Calculated properties

Q: What does PET-OMat-S (machine-learned potential) give for trigonal Ni3Co4Ge2 (#164)?
A: The mean atomic volume is 11.4 Å³ per atom.

Q: What does r²SCAN+rVV10 give for amorphous Ge38Sb15Te47 (remark: a learned potential made the glass)?
A: The density is 5.633 g/cm3, the Young's modulus is 28.973 GPa, the average number of nearest neighbors per atom is 2.987, the mean nearest-neighbour bond distance is 2.734 angstrom and the per-atom formation energy is 0.066 eV/atom.

Q: What does DFT-r2SCAN give for hexagonal octalithium silicate (Li8SiO6) (#185)?
A: The avg. on-site spring constant k of Li is 92 N/m, the avg. on-site spring constant k of Si is 747 N/m and the avg. on-site spring constant k of O is 237 N/m.

Task: estimate the DFT (LDA) result for cubic Cd3PbS4 (#221).
Answer: density of states N(E) averaged over approximately EF ± 0.4 eV 0.126 states/eV per atom and alloy formation enthalpy from the Fm-3m parent compounds PbS and CdS 55.62 meV per atom

Q: What does the study of a defect (r²SCAN, against HSE06's band edges) give for an interstitial Li atom in triclinic bismuth tantalate?
A: The E_form (mid-gap Fermi level, growth conditions favoring the defect) is 0.64 eV and the energy to form the interstitial from its elemental reservoir at a mid-gap Fermi level is -1.89 eV.

Task: estimate the DFT-r2SCAN result for Au2HfIn (Fm-3m).
Answer: unscreened Drude plasma frequency ħω_p 5.73 eV, energy of the lowest-lying plasmon 12.74 eV, plasmonic quality factor −ε1/ε2 at 633 nm 0.36, solar absorptance αs (opaque) 39 %, T_lum (film thickness 10 nm) 22 % and mean imaginary dielectric constant ε₂ due to interband transitions at wavelengths of 800 to 2500 nm 20

Q: What does DFT-r2SCAN give for orthorhombic BaNd2O4 (#62)?
A: The average Bader volume per Ba atom is 23.4 Å3, the average Bader volume per Nd atom is 16.9 Å3 and the average Bader volume per O atom is 15.8 Å3.

Task: estimate the DFT-HSE06 result for hexagonal ZrPo (#194) (remark: doubtful).
Answer: average vF 4.631 10⁵ m/s

Task: estimate the DFT-r2SCAN result for Be4OS3 (Pmn21).
Answer: magnetic moment per atom 0.00 μ_B/atom

Task: estimate the PET-OMat-S (machine-learned potential) result for CoAl4As4Se (R3m).
Answer: Hill-averaged shear modulus GH 31.22 GPa, Young's modulus E in the Hill approximation 79.98 GPa, single-crystal elastic constant C11 118.0 GPa, single-crystal elastic constant C12 44.02 GPa, single-crystal elastic constant C13 31.14 GPa and single-crystal elastic constant C33 102.0 GPa

Task: estimate the GAM result for tetragonal Hf3ScTi4P4 (#107).
Answer: formation enthalpy -0.90 eV/atom

Task: estimate the DFT-r2SCAN result for monoclinic Y2Zr3Ir2 (#12).
Answer: Y 4d projected DOS at the Fermi level (states/eV per Y atom) 1.07, Zr 4d projected DOS at the Fermi level (states/eV per Zr atom) 1.04 and Ir 5d projected DOS at the Fermi level (states/eV per Ir atom) 0.25

Task: estimate the r²SCAN with HSE06 band edges result for C incorporated on the As sublattice in cubic ordered GaAs0.25P0.75 (#215).
Answer: transition level ε(-1/0) measured from the VBM 0.05 eV and transition level ε(-1/0) measured down from the CBM 1.89 eV

Q: What does r²SCAN+rVV10 give for Ta (110)/IrF3 (11-20), lattice match 3?
A: The minimum interfacial distance is 2.00 angstrom and the interface dipole is -3.65 eV.

Task: estimate the r²SCAN+U result for hexagonal yttrium orthoferrite (#185).
Answer: average Bader volume per Y atom 11.9 Å3, average Bader volume per Fe atom 9.1 Å3 and average Bader volume per O atom 13.9 Å3

Q: What does PBEsol+DMFT give for Pd2Co2Ni2Ge3 (Amm2)?
A: The calculated energy gap is 0.00 eV.